Formula; Space group; Functional; Result
dolomite CaMg(CO3)2; R-3; r²SCAN0; unit cell volume (hexagonal axes, 30 atoms) 314.7 Å³
In₃GaAsP₃; R3m; DFT-LDA; "unit cell volume (hexagonal axes) 581.9 Å³; number of formula units Z 3"
CoGaAl; F-43m; r2SCAN meta-GGA; "cell volume 175.7 Å³; number of atoms in the cell 12"
Sc₄AsTeSeS; P2/m; DFT (PBEsol); "conventional cell volume 161.6 Å³; number of formula units Z 1; volume per atom 20.20 Å³"